## Al5P2Sb3 in I-4m2
PET-OMat-S+D3(BJ) (machine-learned potential) results
unit cell volume: 504.8 Å³
number of formula units Z: 2
volume per atom: 25.24 Å³

## BaFeRuP2 in I-4m2
r2SCAN meta-GGA results
unit cell volume (Z = 2): 193.8 Å³

## vacancy-ordered double perovskite SnRb2Cl6 in Fm-3m
PBE+D3 results
unit cell volume: 1101 Å³
number of formula units Z: 4

## WN in Pnma
r2SCAN meta-GGA results
unit cell volume (8 atoms): 81.24 Å³

## beta-AgMgSb
DFT (PBEsol) results
unit cell volume: 130.2 Å³
number of formula units Z: 2

## Mn3Pd5 in Cmmm
DFT (PBEsol) results
unit cell volume: 225.8 Å³
number of formula units Z: 2
volume per atom: 14.11 Å³

## LiNa5O6 in Cm
r2SCAN meta-GGA results
unit cell volume: 299.1 Å³
number of atoms in the cell: 24

## Bi2SeS2 in R-3m
r2SCAN+rVV10 results
unit cell volume (hexagonal axes, 15 atoms): 407.9 Å³

## CaMgTe2 in Fd-3m
r2SCAN+rVV10 results
unit cell volume (Z = 16): 1850 Å³

## SnNi2Hf2 in P42/mnm
DFT (PBEsol) results
unit cell volume (20 atoms): 326.6 Å³

## HgCdSeTe in R3m
DFT (PBEsol) results
unit cell volume (hexagonal axes): 376.8 Å³
number of atoms in the cell: 12
volume per atom: 31.40 Å³

## LaScCuSi2 in I-4m2
DFT (PBEsol) results
unit cell volume (10 atoms): 192.8 Å³
volume per atom: 19.28 Å³